* LaPd4In2 [I4/mmm], (001) surface, ending in half a plane of In over LaPd4: r²SCAN outer atoms move out from slab middle (In) -0.05 Å
* (010) Ba₂GeP₂ surface [P2₁/c], top layer Ge, then 2 P: r²SCAN+rVV10 outer atoms move out from slab middle (Ge) 0.12 Å
* La5AgZn4 [P4/mmm], (001) surface, ending in half a plane of Ag over La: r²SCAN outer atoms move out from slab middle (Ag) -0.04 Å
* (110) MoO₃ surface [Cmcm], top layer O, then Mo: r²SCAN outer atoms move out from slab middle (O) 0.10 Å